First-principles data

With r2SCAN, we obtain for a dilute Mn solute in TaRu3 in P-6m2 (remark: it replaces Ta) a heat of solution at saturation of -0.85 eV, a change of volume of -5.1 Å³ per solute atom and a solute moment of 3.2 μB.

Calculations on Er3GaS6 in Cmc21 with r2SCAN yield a vibrational free energy (50 K) of 36 meV/atom, a vibrational free energy (100 K) of 33 meV/atom, a vibrational free energy (200 K) of 16 meV/atom, a vibrational free energy (298 K) of -12 meV/atom, a vibrational free energy (600 K) of -137 meV/atom and a vibrational free energy (1000 K) of -362 meV/atom.

Calculations on IrSb7Te16F48 in P1, No. 1 with r2SCAN+rVV10 yield a volume of 18.4 Å³ per atom.

Calculations on Au5Ag intermetallic in P-6m2, No. 187 with PET-OMAD-S (machine-learned potential) yield a volume of 16.9 Å³ per atom.

With r2SCAN, we obtain for InGeNbO6 in P42nm, No. 102 a largest Pockels coefficient of 5.54 pm/V, a largest n3r of 64.1 pm/V and a largest n3r over the permittivity along the field of 3.38 pm/V.

Calculations on NiPd6Au5 intermetallic in Immm, No. 71 with r2SCAN yield a volume of 15.7 Å³ per atom.

With r2SCAN, we obtain for Sr2Mg4Sn3Bi intermetallic in P-4m2, No. 115 an electrons per atom (filled shells, Bi 6p) of 4.2 and a band centre from the Fermi level (filled shells, Bi 6p) of -3.04 eV.

With revPBE+D3, we obtain for brucite magnesium dihydroxide in P-3m1, No. 164 an energy of formation of -1.72 eV per atom. Measurements on Mg(OH)2 (P-3m1) find a formation enthalpy of -223.9 kcal/mol (brucite, 298 K).

With PBE0, we obtain for the V_Mg-N_O associate in MgO (magnesia) in Fm-3m, No. 225 (remark: N_O–v_Mg can rearrange into a lower defect) a transition level above valence band (+1/-1) of 2.39 eV, a transition level above valence band (-1/-2) of 2.64 eV and a transition level above valence band (-2/-3) of 4.77 eV.

With r2SCAN, we obtain for the titanium vanadium boride Ti2VB6 in P6/mmm, No. 191 an interband ε2 (3 eV) of 13 and an interband ε2 (5 eV) of 9.1.

Calculations on the calcium magnesium platinum antimonide Ca2MgPt4Sb3 in P-4m2, No. 115 with r2SCAN yield a computed band gap with spin-orbit coupling of 0.00 eV.

Calculations on Tl2VSe2F in P21/m, No. 11 with r2SCAN yield a net moment of 0.33 μB per atom.

Calculations on LiSbO3 (lithium metaantimonate) in R3c, No. 161 with HSE06 yield a computed least direct gap of 3.89 eV and a computed band gap with spin-orbit coupling of 3.78 eV.

Calculations on K2Pu2I2Cl5 in I4/mmm, No. 139 with r2SCAN+rVV10 yield a sizes of spin moments (with spin-orbit coupling, Pu) of 4.93 μB.

With r2SCAN, we obtain for Ba2Pd7Al12 intermetallic in P-6, No. 174 (remark: metallic, and in good metals electrons carry most of the heat) a bulk over shear modulus of 2.94, a longitudinal sound speed of 4.92 km/s, a transverse sound speed of 2.38 km/s, a mean sound speed of 2.68 km/s, a Debye temperature of 305 K and a minimum lattice thermal conductivity of 0.79 W/(m K).

With r2SCAN, we obtain for BaIrAuGa2 intermetallic in P4/mmm, No. 123 a volume of 24.3 Å³ per atom.

With r2SCAN+SOC, we obtain for n-type conduction in Ca2OTe in P4/nmm, No. 129 a Seebeck coefficient at 300 K (doping 1e+18 per cm³) of -391 μV/K, a Seebeck coefficient at 300 K (doping 1e+19 per cm³) of -202 μV/K and a Seebeck coefficient at 300 K (doping 1e+20 per cm³) of -64 μV/K.

Calculations on the erbium rhodium silicide Er2RhSi3 in P63/mmc, No. 194 with r2SCAN yield a mean Bader basin volume (Er) of 15.4 Å³, a mean Bader basin volume (Rh) of 22.6 Å³ and a mean Bader basin volume (Si) of 19.1 Å³.

With LDA, we obtain for SbI3Br2Cl6 in P-1, No. 2 (pressurized to 3 GPa) a computed smallest direct gap of 0.764 eV.

With r2SCAN+SOC, we obtain for Rb4Mo5O15(SeO3)2·2H2O in C2, No. 5 a valence spin splitting of 0.00 meV and a conduction spin splitting of 2 meV.

With HSE06, we obtain for YB in Cmcm a lowest optical phonon at the zone centre (negative if imaginary) of 135.1 cm⁻¹.

Calculations on Ag2CuZn intermetallic in P4mm, No. 99 (at the lattice parameters of Ir2CuZn) with r2SCAN+rVV10 yield a density of states within about 0.2 eV of the Fermi level of 0.260 states/eV per atom.

Calculations on the iron nickel silicide Fe4Ni15Si in P4/mmm, No. 123 with r2SCAN yield a net moment of 1.11 μB per atom.

Calculations on BaHf(BO3)2 in R-3, No. 148 with r2SCAN yield a bulk over shear modulus of 2.32, a longitudinal sound speed of 5.33 km/s, a transverse sound speed of 2.79 km/s, a mean sound speed of 3.12 km/s, a Debye temperature of 394 K and a minimum lattice thermal conductivity of 1.1 W/(m K).

Calculations on the palladium thallium chloride PdTl2Cl6 in Fm-3m, No. 225 with optB88-vdW (remark: doubtful) yield a hole mass (harmonic mean over directions) of 1.964 m_e.

Calculations on Mg3Zn2Cu intermetallic in Cmmm, No. 65 with LDA yield a density of states within about 0.2 eV of the Fermi level of 0.291 states/eV per atom.

Calculations on C32H24N2O8Rh2 in C2/m, No. 12 with r2SCAN+rVV10 yield a mean Bader basin volume (N) of 11.9 Å³, a mean Bader basin volume (H) of 6.7 Å³, a mean Bader basin volume (Rh) of 12.9 Å³, a mean Bader basin volume (C) of 10.8 Å³ and a mean Bader basin volume (O) of 14.9 Å³.

Calculations on NbRuCuAl intermetallic in F-43m, No. 216 with PBEsol yield a lowest optical phonon at the zone centre (negative if imaginary) of 125.6 cm⁻¹.

With r2SCANh, we obtain for the calcium holmium tantalum oxide Ca2HoTaO6 in P21/c, No. 14 (remark: without LO-TO splitting) a top optical phonon of 807 cm⁻¹.

Calculations on n-type conduction in sodium uranium fluoride Na2UF8 in I4/mmm, No. 139 with r2SCAN+SOC (remark: The electrons are so heavy that they may hop rather than move in bands, which the calculation assumes) yield a Seebeck coefficient at 900 K (doping 1e+18 per cm³) of -886 μV/K, a Seebeck coefficient at 900 K (doping 1e+19 per cm³) of -688 μV/K, a Seebeck coefficient at 900 K (doping 1e+20 per cm³) of -489 μV/K and a Seebeck coefficient at 900 K (doping 1e+21 per cm³) of -288 μV/K.

Calculations on SrAuZnSn2 intermetallic in I-4m2, No. 119 with r2SCAN yield a plasma frequency of 4.74 eV, a rms Fermi velocity of 9.41 ×10⁵ m/s, a resistivity times mean free path of 21.6 ×10⁻¹⁶ Ω m², a lowest plasma frequency of 3.99 eV, a highest plasma frequency of 5.07 eV and a resistivity times mean free path along best axis of 19.5 ×10⁻¹⁶ Ω m².

Calculations on pyrite-type manganese diselenide with r2SCAN yield an elastic constant (C11) of 100 GPa, an elastic constant (C12) of 34.4 GPa and an elastic constant (C44) of 32.1 GPa.